When Ti$_2$Sm$_2$O$_5$S$_2$ (space group I4/mmm, No. 139) is calculated with HSE06, the unit cell volume is 333.5 Å³ and the number of formula units Z is 2.
We ran PET-OMat-S+D3(BJ) (machine-learned potential) on Sr$_2$SSe (space group P4/mmm, No. 123) and found that its unit cell volume is 114.0 Å³, its number of formula units Z is 1 and its volume per atom is 28.50 Å³.
We ran PBEsol on HfTi2SiC4 (space group P3m1) and found that its unit cell volume is 102.3 Å³, its number of formula units Z is 1 and its volume per atom is 12.79 Å³.
We ran r²SCAN on Y$_5$Ce$_3$O$_{13}$ (space group R$\bar{3}$, No. 148) and found that its unit cell volume (hexagonal axes) is 1875 Å³ and its number of formula units Z is 6.
When NaNCO (space group R3m) is calculated with optB86b-vdW, the unit cell volume (hexagonal axes, 12 atoms) is 166.9 Å³.
When AlNiCo$_2$ (space group P4/mmm, No. 123) is calculated with LDA, the unit cell volume is 42.41 Å³, the number of atoms in the cell is 4 and the volume per atom is 10.60 Å³.
When Pt$_2$SeBr$_2$ (space group I$\bar{4}$m2, No. 119) is calculated with r²SCAN, the unit cell volume is 254.1 Å³, the number of atoms in the cell is 10 and the volume per atom is 25.41 Å³.
When lithium aluminum iodide (space group I$\bar{4}$, No. 82) is calculated with PET-MAD-S 1.6 (machine-learned potential), the unit cell volume is 484.4 Å³, the number of formula units Z is 2 and the volume per atom is 40.37 Å³.
We ran PBE on NiTi$_3$Si$_4$ (space group Pm, No. 6) and found that its unit cell volume (8 atoms) is 114.3 Å³ and its volume per atom is 14.29 Å³.
We ran PBEsol on Na$_3$Fr$_2$Cl$_5$ (space group C2/m, No. 12) and found that its unit cell volume is 606.6 Å³ and its number of formula units Z is 2.
When tin sesquiselenide (space group Pnma, No. 62) is calculated with r2SCAN+rVV10, the unit cell volume is 539.2 Å³ and the number of atoms in the cell is 20.
When wurtzite boron nitride is calculated with PBEsol, the unit cell volume is 23.53 Å³ and the number of formula units Z is 2.